Calculated properties

Formula  Space group  Case  Functional  Energy relative to the unstrained cell [meV/atom]  Mean in-plane stress, positive in tension [GPa]
Zn$_{2}$Cd$_{3}$Se$_{2}$Te$_{3}$  Imm2  +2% equibiaxial strain in (010)  DFT-PBEsol  5.769  1.581